Simulation summary

tetragonal Zn2SnSiSb4 in I-4, no. 82
functional: Boltzmann equation in r2SCAN
ratio of maximum to minimum directional lattice thermal conductivity at 300 K from the Boltzmann transport equation with the r2SCAN functional: 1.14
κ_lat along the lowest-conductivity axis (T = 300 K, BTE, r²SCAN): 11.29 W/m·K
mode-averaged phonon linewidth normalized by frequency at 300 K with the r2SCAN meta-GGA: 0.7 %
lattice thermal conductivity (κxx + κyy + κzz)/3 at 300 K (r2SCAN, BTE): 12.36 W/m·K

tetragonal Sc4In2O in I4/mmm, no. 139
functional: Boltzmann equation in r2SCAN
remark: without scattering by electrons; metallic, and in good metals electrons carry most of the heat; the lattice part leaves out scattering by electrons, so may be too high
ratio of maximum to minimum directional lattice thermal conductivity at 300 K from the Boltzmann transport equation with the r2SCAN functional: 4.25
κ_lat along the lowest-conductivity axis (T = 300 K, BTE, r²SCAN): 1.99 W/m·K
r2SCAN direction-averaged lattice thermal conductivity κL at 300 K: 6.3 W/m·K

zinc-blende BP in F-43m, no. 216
functional: Boltzmann equation in r2SCAN
ratio of maximum to minimum directional lattice thermal conductivity at 300 K from the Boltzmann transport equation with the r2SCAN functional: 1.00
κ_lat along the lowest-conductivity axis (T = 300 K, BTE, r²SCAN): 469.91 W/m·K
mode-averaged phonon linewidth normalized by frequency at 300 K with the r2SCAN meta-GGA: 0.1 %
lattice thermal conductivity (κxx + κyy + κzz)/3 at 300 K (r2SCAN, BTE): 469.91 W/m·K
experimental value: thermal conductivity 4.6 W/(cm K) (zincblende)

tetragonal Al2SiTe in I-42d, no. 122
functional: Boltzmann equation in r2SCAN
ratio of maximum to minimum directional lattice thermal conductivity at 300 K from the Boltzmann transport equation with the r2SCAN functional: 1.09
κ_lat along the lowest-conductivity axis (T = 300 K, BTE, r²SCAN): 14.72 W/m·K
mode-averaged phonon linewidth normalized by frequency at 300 K with the r2SCAN meta-GGA: 0.7 %
lattice thermal conductivity (κxx + κyy + κzz)/3 at 300 K (r2SCAN, BTE): 15.63 W/m·K